First-principles data

## Ga3AlP3N [R3m]
PET-OMat-S (machine-learned potential) results
lowest optical-branch frequency at the BZ center (negative for an imaginary mode): 66.70 cm-1

## rhombohedral CCsO<sub>3</sub> [R-3c]
HISS results
lowest optical-branch frequency at the BZ center (negative for an imaginary mode): 17.34 cm-1